{"compound": "YNiAl₂", "space_group": "Cmcm, no. 63", "method": "r2SCAN+rVV10", "volume of the conventional unit cell (Z = 4) [Å³]": 281.5, "volume per atom [Å³]": 17.59}
{"compound": "NaSnBi", "space_group": "P6₃mc, no. 186", "method": "r2SCAN", "conventional cell volume (6 atoms) [Å³]": 199.9}
{"compound": "Sr₃TiSiO₇", "space_group": "I4mm, no. 107", "method": "PBEsol", "volume of the unit cell [Å³]": 285.9, "number of formula units Z": 2, "volume per atom [Å³]": 11.91}
{"compound": "MoReN₂F₄", "space_group": "Imm2, no. 44", "method": "r2SCAN+U", "unit-cell volume [Å³]": 252.8, "number of formula units Z": 2, "volume per atom [Å³]": 15.80}
{"compound": "AgNCO", "space_group": "R3m, no. 160", "method": "PET-MAD-S 1.6 (machine-learned potential)", "volume of the unit cell (hexagonal axes) [Å³]": 181.0, "number of atoms in the cell": 12}
{"compound": "VPO₅", "space_group": "C2/m, no. 12", "method": "PET-OMat-S (machine-learned potential)", "remark": "doubtful: it relaxed to a cell whose proportions differ from the given one's by over 8%", "volume of the unit cell [Å³]": 373.0, "number of atoms in the cell": 28}
{"compound": "Au2AgCoIn2", "space_group": "P-4m2", "method": "PBEsol", "remark": "not the ground state", "unit cell volume [Å³]": 121.0, "number of formula units Z": 1}
{"compound": "TlMnNiF6", "space_group": "Imma", "method": "PBE+U", "volume of the unit cell [Å³]": 565.9, "number of atoms in the cell": 36}
{"compound": "CaLaZr₂O₆", "space_group": "R32, no. 155", "method": "MS-PBEl", "cell volume (hexagonal axes, 30 atoms) [Å³]": 416.0}
{"compound": "Fe₃CoB₂", "space_group": "Fmm2, no. 42", "method": "PET-OMat-S (machine-learned potential)", "volume of the unit cell (24 atoms) [Å³]": 214.8, "volume per atom [Å³]": 8.950}
{"compound": "VN", "space_group": "P6₃mc, no. 186", "method": "PBEsol", "volume of the unit cell [Å³]": 41.76, "number of formula units Z": 2}
{"compound": "BiAuO₃", "space_group": "Pnma, no. 62", "method": "r2SCAN+rVV10", "unit cell volume [Å³]": 289.2, "number of atoms in the cell": 20}
{"compound": "Al₂NP", "space_group": "P3m1, no. 156", "method": "PET-OMAD-S (machine-learned potential)", "unit-cell volume [Å³]": 59.90, "number of formula units Z": 1, "volume per atom [Å³]": 14.97}
{"compound": "SnBiSe₃", "space_group": "R3̄, no. 148", "method": "optPBE-vdW", "volume of the conventional unit cell (hexagonal axes) [Å³]": 932.1, "number of formula units Z": 6, "volume per atom [Å³]": 31.07}
{"compound": "FeCo2Si6", "space_group": "P-3m1", "method": "PBEsol", "cell volume V (Z = 1) [Å³]": 113.1}
{"compound": "HfRe", "space_group": "Pm-3m", "method": "r2SCAN", "unit cell volume (2 atoms) [Å³]": 34.70, "volume per atom [Å³]": 17.35}
{"compound": "NbAs", "space_group": "P63/mmc", "method": "LDA", "volume of the unit cell (Z = 2) [Å³]": 68.96}
{"compound": "W₂IrNi", "space_group": "Pmm2, no. 25", "method": "r2SCAN", "unit cell volume (4 atoms) [Å³]": 56.36, "volume per atom [Å³]": 14.09}
{"compound": "PdIn3Zn4", "space_group": "P4/mmm", "method": "HISS", "unit-cell volume (8 atoms) [Å³]": 150.3}
{"compound": "Al2GaAs3", "space_group": "I-4m2", "method": "PBE", "unit cell volume (Z = 2) [Å³]": 283.4}
{"compound": "In4PN3", "space_group": "P-43m", "method": "PBE+D3", "volume of the conventional unit cell (8 atoms) [Å³]": 147.5}
{"compound": "LaNiAgGa", "space_group": "R3m, no. 160", "method": "SevenNet-0 (machine-learned potential)", "volume of the conventional unit cell (hexagonal axes, Z = 3) [Å³]": 246.8}
{"compound": "CoNiGeSi", "space_group": "Pmm2, no. 25", "method": "PET-OMat-S (machine-learned potential)", "remark": "doubtful: it relaxed to a cell whose proportions differ from the given one's by over 8%", "conventional cell volume [Å³]": 49.12, "number of formula units Z": 1, "volume per atom [Å³]": 12.28}
{"compound": "Mn₄AlB₅O₁₂Te", "space_group": "I4̄, no. 82", "method": "r2SCAN+U", "volume of the unit cell [Å³]": 525.3, "number of atoms in the cell": 46, "volume per atom [Å³]": 11.42}
{"compound": "BaCuSb", "space_group": "P6₃/mmc, no. 194", "method": "r2SCAN+rVV10", "volume of the conventional unit cell (6 atoms) [Å³]": 172.6, "volume per atom [Å³]": 28.77}
{"compound": "Ru₃Co₂Ni", "space_group": "Cmmm, no. 65", "method": "PET-OMat-S (machine-learned potential)", "unit cell volume [Å³]": 147.1, "number of formula units Z": 2, "volume per atom [Å³]": 12.25}
{"compound": "Na2Mg(SeO4)2·2H2O", "space_group": "P-1", "method": "r2SCAN+rVV10", "volume of the conventional unit cell [Å³]": 200.5, "number of formula units Z": 1}
{"compound": "MgYAu₂Zn₂", "space_group": "P3̄m1, no. 164", "method": "mBEEF", "conventional cell volume (6 atoms) [Å³]": 112.8}
{"compound": "Rb2MnCl4", "space_group": "I4/mmm", "method": "r2SCAN+U", "cell volume (14 atoms) [Å³]": 416.2}
{"compound": "Ca₂ScAg₄Ge₃", "space_group": "P4̄m2, no. 115", "method": "r2SCAN", "unit-cell volume (10 atoms) [Å³]": 211.2}
{"compound": "NiPd₅C₂", "space_group": "C2, no. 5", "method": "MACE-MPA-0 (machine-learned potential)", "volume of the unit cell [Å³]": 207.7, "number of atoms in the cell": 16}
{"compound": "GdCoAl₄", "space_group": "Cmcm, no. 63", "method": "r2SCAN", "unit-cell volume [Å³]": 411.4, "number of formula units Z": 4}